DFT results

## CoIr2Pd3 (R32)
SevenNet-0 (machine-learned potential) results
conventional cell volume (hexagonal axes): 257.0 Å³
number of atoms in the cell: 18

## Ta8CoNi3Al12 (R-3m)
DFT-PBEsol results
cell volume V (hexagonal axes, 72 atoms): 1042 Å³
volume per atom: 14.48 Å³

## CaW4Ru45Os6 (P-6m2)
DFT-r2SCAN results
unit cell volume: 776.2 Å³
number of formula units Z: 1

## Ga4AsN3 (P-43m)
GFN1-xTB (tight binding) results
unit cell volume (8 atoms): 121.7 Å³
volume per atom: 15.21 Å³